DFT (r2SCAN) predicts that ZrIrGe (space group P-62m) has a closest Ir–Ge contact distance of 2.53 Å and a closest Zr–Ge contact distance of 2.79 Å.

DFT (r2SCAN) predicts that the calcium aluminum silicide CaAl2Si2 (space group P-3m1, #164) has a R(450 nm) of 52 %, a R(550 nm) of 47 %, a R(633 nm) of 43 % and a R(650 nm) of 43 %.

rev-vdW-DF2 predicts that Hf1 S2 Se4 Zr2 (space group P3m1, #156) (biaxially strained by -1.5% in the (0001) plane) has a calculated band gap of 0.00 eV.

DFT (r2SCAN) gives the calcium lanthanum rhodium germanide CaLaRhGe2 (space group C2/m, #12) an elastic modulus c11 of 75.1 GPa, an elastic modulus c12 of 63.7 GPa, an elastic modulus c13 of 55.4 GPa, an elastic modulus c22 of 118 GPa, an elastic modulus c23 of 59.4 GPa and an elastic modulus c33 of 112 GPa.

hybrid DFT (HSE06) predicts that Pd3Si (space group Pm-3m) has a lowest zone-centre optic mode frequency (negative when imaginary) of -117.6 cm⁻¹.

r2SCAN with HSE06 band edges predicts that an Al(Si) center in ordered Ge0.75Si0.25O2 (space group P3221, #154) (remark: further charges may be stable) has a ZPL of the conduction-band-to-defect transition (initial charge state 0) of 3.61 eV, an E_rel (e⁻ capture at q = 0) of 1.21 eV, a mean energy of the phonons coupled to electron capture by a center of charge 0 of 70 meV, a lower bound on the electron–phonon coupling strength (Huang–Rhys S) for electron capture at defect charge 0 of 17.4, a classical nonradiative multiphonon (NMP) barrier for electron capture in charge state 0 of 1.19 eV and a PL peak position for radiative electron capture by the 0 charge state of 2.40 eV.

DFT (r2SCAN) gives RuPdGa2 intermetallic (space group P4/mmm, #123) a V/N of 13.9 Å³/atom.

DFT (r2SCAN) predicts that the rubidium beryllium manganese sulfide RbBeMnS3 (space group Cmcm, #63) has an electron effective mass along a of 0.47 m₀, a me* along b of 15 m₀ and a c-axis electron effective mass of 42 m₀.